Simulation summary

| Formula | Symmetry | Method | Cell volume (27 atoms) [Å³] |
|---|---|---|---|
| lithium hexafluoromanganate(IV) | P-3m1 | r²SCAN+U | 271.4 |